Simulation summary

Task: estimate the r²SCAN+rVV10 result for NaCuGe₂O₆ in #8 (remark: the magnetic order is undecided).
Answer: total magnetic moment per atom 0.2 μ_B/atom

Task: estimate the r²SCAN+rVV10 result for Y2NBr2 in P-3m1.
Answer: crystallographic density Dx 5.25 g/cm³, E_hull (compound itself excluded from the hull) -17 meV/atom, E_coh per atom 5.29 eV per atom and total DOS at the Fermi energy 0.29 per eV per atom

Task: estimate the PBE result for Heusler Pd₂MnSb.
Answer: total magnetic moment per atom 1.1 μ_B/atom
In experiments on it, the saturation moment per atom is 1.1 μB (L2_1 Heusler).

Task: estimate the r²SCAN+rVV10 result for SrAg₂Br₄ in #97.
Answer: cell volume per atom 28 Å^3/atom

Task: estimate the HSE06 result for Cs₂KSb in #216.
Answer: theoretical E_gap 1.6 eV

Task: estimate the rev-vdW-DF2 result for W3MoS8 in P-6m2.
Answer: cell volume per atom 18 Å^3/atom

Q: What does r²SCAN with independent particles and HSE06's gap, at long wavelengths give for CsLuCdSe₃ in #63?
A: The IPA birefringence Δn(0) in the static limit is 0.137 and the n(0) (IPA) is 2.30.

Task: estimate the PBE+D3(BJ) result for a sheet of CaCdI4 in P2/m (4 layers).
Answer: cleaving energy 0.2 J m-2

Task: estimate the r²SCAN with spin-orbit coupling result for TlInS₂ in #194.
Answer: valence-band-edge spin splitting calculated with r²SCAN 0.000 meV, Rashba parameter at the VBM (r2SCAN) 0.00 eV Å, spin splitting at the bottom of the conduction band with the r2SCAN meta-GGA 0.000 meV, Rashba parameter at the conduction band minimum (r2SCAN) 0.00 eV Å and valley splitting at the valence band maximum (r2SCAN) 0.000 meV

Q: What does r²SCAN, of the electrons alone, at long wavelengths give for elpasolite Cs₂NaScF₆ in #225?
A: The refr. index is 1.512 and the birefringence is 0.000.

Task: estimate the r2SCAN result for YZnPS in P3m1.
Answer: Debye velocity vD 3.54 km/s, maximum speed of sound in any direction 6.12 km/s, minimum acoustic velocity v_min over all propagation directions 2.61 km/s, polycrystalline specific acoustic impedance ρv_L 23.9 MRayl and amorphous limit of the lattice thermal conductivity at 300 K from the Cahill model 0.79 W/(m·K)

Task: estimate the r²SCAN+rVV10 result for CuF₃ in #148 (remark: the magnetic order is undecided).
Answer: maximum local moment m_max 1.20 μB, volume magnetization μ0M 0.49 T and E(lowest non-FM order) − E(FM) 0.0 meV per magnetic atom